Computed values

HSE06 run on MgScNO [P4/mmm] finished: volume of the unit cell = 42.06 Å³, number of formula units Z = 1, volume per atom = 10.52 Å³
PET-OMAD-S (machine-learned potential) run on potassium metaniobate [Pm] finished: volume of the unit cell = 64.38 Å³, number of atoms in the cell = 5
PET-OMat-S (machine-learned potential) run on RuPb₂TaO₆ [Fm3̄m] finished: unit cell volume (40 atoms) = 524.0 Å³, volume per atom = 13.10 Å³
HSE06 run on BaLaScO₄ [Pnma] finished: conventional cell volume = 430.1 Å³, number of formula units Z = 4, volume per atom = 15.36 Å³